Within MACE-MPA-0 (machine-learned potential), cubic GeTe (space group Fm-3m) is found to have a conventional cell volume (8 atoms) of 217.0 Å³.
Ge2Mn (space group I4/mcm) was studied in rVV10, where its unit cell volume equals 182.7 Å³, its number of formula units Z equals 4 and its volume per atom equals 15.22 Å³.
Al4In (space group R-3m) was studied in DFT-PBE, where its volume of the unit cell (hexagonal axes, 15 atoms) equals 283.0 Å³ and its volume per atom equals 18.86 Å³.
Hg2STe4Zn3 (space group R3m) was studied in Stillinger-Weber (force field), where its unit cell volume (hexagonal axes) equals 847.5 Å³, its number of atoms in the cell equals 30 and its volume per atom equals 28.25 Å³.
Within HSE12s, Cu15Pt (space group P-6m2) is found to have a cell volume of 198.7 Å³ and a number of formula units Z of 1.
Within DFT-PBEsol, N2SiZn (space group R3m) is found to have a unit-cell volume (hexagonal axes) of 125.5 Å³ and a number of formula units Z of 3.
Bi4SSe7 (space group Cm) was studied in GFN1-xTB (tight binding), where its cell volume V (24 atoms) equals 556.6 Å³ and its volume per atom equals 23.19 Å³.
Ag3Cu2Sc (space group Imm2) was studied in DFT (r2SCAN), where its unit cell volume equals 194.8 Å³, its number of formula units Z equals 2 and its volume per atom equals 16.23 Å³.